First-principles data

WMoTe4 [Cmm2]
functional: rVV10
lowest optical-branch frequency at the BZ center (negative for an imaginary mode): 68.82 cm⁻¹